We ran PET-OMAD-S (machine-learned potential) on La2Zr2O7 (space group Fd-3m) and found that its conventional cell volume (Z = 8) is 1275 Å³. When Mn5Co3As2 (space group P42/mmc, No. 131) is calculated with r2SCAN, the cell volume is 265.6 Å³ and the number of atoms in the cell is 20. We ran PBEsol on MgZr3N4 (space group I4/mmm, No. 139) and found that its volume of the conventional unit cell (Z = 2) is 183.4 Å³. When NaLi2VO4 (space group I-42m, No. 121) is calculated with r2SCAN, the unit-cell volume (Z = 2) is 180.2 Å³. When RhAu (space group I41/amd, No. 141) is calculated with r2SCAN+D3(BJ), the unit cell volume is 123.6 Å³ and the number of formula units Z is 4. When BaAgAl6 (space group P4/mmm, No. 123) is calculated with PBEsol, the volume of the unit cell is 168.5 Å³ and the number of formula units Z is 1. When Mn2InO4 (space group Fd-3m, No. 227) is calculated with PBE+U, the conventional cell volume is 709.0 Å³ and the number of atoms in the cell is 56. When ordered ScVGe0.5Si0.5 (space group P4mm, No. 99) is calculated with PBE, the cell volume is 101.7 Å³ and the number of atoms in the cell is 6. When ordered Cr4Al0.5In0.5 (space group P-1, No. 2) is calculated with MACE-MPA-0 (machine-learned potential) (remark: not the ground state), the unit-cell volume (10 atoms) is 129.2 Å³. When Hf3ZrC4 (space group P4/mmm, No. 123) is calculated with PET-MAD-S 1.6 (machine-learned potential), the cell volume V is 101.3 Å³, the number of formula units Z is 1 and the volume per atom is 12.66 Å³. We ran r2SCAN on Heusler YAg2In and found that its conventional cell volume is 336.0 Å³ and its number of atoms in the cell is 16. When low-pressure Mg3BN3 is calculated with PET-OMat-S (machine-learned potential), the unit-cell volume is 177.3 Å³, the number of formula units Z is 2 and the volume per atom is 12.67 Å³. We ran r2SCAN on Mg2PtPd3 (space group Cmmm) and found that its volume of the conventional unit cell is 185.1 Å³, its number of atoms in the cell is 12 and its volume per atom is 15.43 Å³. We ran r2SCAN on NiCuGe (space group Amm2, No. 38) and found that its conventional cell volume (12 atoms) is 167.1 Å³. We ran PBEsol on CaZnSn (space group P63/mmc, No. 194) and found that its unit cell volume (Z = 2) is 142.2 Å³. We ran PBEsol on Al3Ga3As2P4 (space group Cm) and found that its cell volume (Z = 2) is 506.5 Å³ and its volume per atom is 21.10 Å³.